DFT results

In2SnSe3 [P21/m], Cd substituting for In (7-fold site), 25% Cd; MS2; calculated occupied-unoccupied gap: 0.000 eV
LiCrUSe4 [Imma]; DFT (r2SCAN); magnetisation μ0M: 0.34 T; spin polarisation at the Fermi level: 100 %
BaCuZnSn2 [I-4m2]; DFT (r2SCAN); barium electric field gradient (Vzz): 2.28 ×10²¹ V/m²; Ba-site field-gradient asymmetry parameter: 0.00; magnitude of CQ(Ba): 13.0 MHz; highest zero-field quadrupole resonance frequency of the Ba nuclei: 6.49 MHz; copper electric field gradient (Vzz): -1.79 ×10²¹ V/m²; Cu-site field-gradient asymmetry parameter: 0.00
GdBiO3 [Cm]; DFT (r2SCAN) (remark: without LO-TO splitting); highest-frequency Γ mode without LO–TO splitting: 585 cm⁻¹
ScAu4Zn2Al [R-3m]; DFT (r2SCAN); product of resistivity and electron mean free path along the least favourable axis: 11.1 ×10⁻¹⁶ Ω m²
Ni2Cu [I4/mmm]; DFT (r2SCAN); stiffness matrix element C11: 343 GPa; stiffness matrix element C12: 90.7 GPa; stiffness matrix element C13: 163 GPa; stiffness matrix element C33: 258 GPa; stiffness matrix element C44: 120 GPa; stiffness matrix element C66: 54.5 GPa
Ba5Pb3 [I4/mcm]; DFT (r2SCAN); ε2^inter(3 eV): 9.3; ε2^inter(5 eV): 4.1
BaLaIn4 [P6/mmm]; DFT-PBEsol; V/N: 29.9 Å³/atom
C8H8CoN4O2S2(010) surface [P21/c], top layer H, then H and C; r2SCAN+rVV10; H surface-atom displacement along the outward normal, referenced to the slab center: 0.01 Å
Cd3Zn2Se2Te3 [R3m], (11-20) surface, 4.4 Å film; HISS; calculated lowest direct band-gap energy E_dir: 3.144 eV
ZnMnSe2 [P3m1], at 300 K; DFT (r2SCAN); a-axis lattice thermal conductivity: 11 W m-1 K-1; LTC along the b-axis: 11 W m-1 K-1; c-axis phonon thermal conductivity kph: 10 W m-1 K-1
NiAu [P4/nmm], at a pressure of 4 GPa; EAM (force field); lowest zone-center optical phonon frequency (negative if imaginary): 82.17 cm⁻¹
Tl3Fe2Br8 [P1]; r2SCAN+U+rVV10; energy above hull (E_hull): 62 meV per atom; volumetric mass density: 5.26 g/cc; ΔEf with SOC: -0.758 eV atom⁻¹
Hg2ZnF8 [P-1]; r2SCAN+rVV10; magnetic moment per atom: 0.00 μB per atom
Ba3Mg9Ag2 [Immm]; DFT (r2SCAN); barium 5d density of states at the Fermi energy per eV per barium atom: 1.20; silver 4d density of states at the Fermi energy per eV per silver atom: 0.025
pyrite-type PtO2, biaxial ε∥ = -2.4%, (111) plane; mBEEF; V/N: 9.5 Å³/atom